Calculated properties

With r2SCAN, we obtain for HfTaSi (I4/mmm) a cell volume V of 212.5 Å³, a number of formula units Z of 4 and a volume per atom of 17.71 Å³.
Calculations on SrAu₂AgZn₂ (P3̄m1) with SevenNet-l3i5 (machine-learned potential) yield a cell volume (6 atoms) of 128.2 Å³ and a volume per atom of 21.36 Å³.
With WC, we obtain for InB₂ (P6/mmm) a unit cell volume of 34.47 Å³ and a number of formula units Z of 1.
With r2SCAN, we obtain for Ti2Ni2In (P4/mbm) a cell volume (Z = 2) of 147.3 Å³ and a volume per atom of 14.73 Å³.
With r²SCAN+rVV10, we obtain for IrSF (Pnma) a cell volume (Z = 4) of 181.4 Å³.
Calculations on TiW2NbO8 (Imm2) with r2SCAN yield a volume of the conventional unit cell (Z = 2) of 269.2 Å³.
With r²SCAN+rVV10, we obtain for BiNbSbSe6 (P-1) a unit cell volume of 475.2 Å³ and a number of formula units Z of 2.
Calculations on ordered Si₀.₅Ge₀.₃₇₅Sn₀.₁₂₅ (Cm) with r2SCAN yield a unit cell volume (16 atoms) of 375.7 Å³.
Calculations on Mg₃B₅C (R32) with r2SCAN yield a volume of the conventional unit cell (hexagonal axes, 27 atoms) of 245.7 Å³.
With PET-OMAD-S (machine-learned potential), we obtain for Pb₇Ge₉ (P3m1) a cell volume (Z = 1) of 487.3 Å³ and a volume per atom of 30.46 Å³.
With SevenNet-l3i5 (machine-learned potential), we obtain for PbTaNb₂O₆ (Amm2) a volume of the conventional unit cell of 270.4 Å³ and a number of formula units Z of 2.
With PBEsol, we obtain for Hf5PbSnB8 (P3m1) a unit cell volume of 187.2 Å³ and a number of formula units Z of 1.